Simulation summary

r²SCAN+U predicts that PtNiZnO4 in Imma has a bulk over shear modulus of 2.92, a longitudinal sound speed of 5.58 km/s, a transverse sound speed of 2.71 km/s, a mean sound speed of 3.04 km/s, a Debye temperature of 408 K and a minimum lattice thermal conductivity of 1.2 W/(m K).